Mn<sub>6</sub>FeRu (space group No. 166) by r2SCAN → volume 13 Å³/atom